GdYI6 in R-3 was studied in r2SCAN+rVV10, where its calculated minimum direct band gap equals 2.28 eV.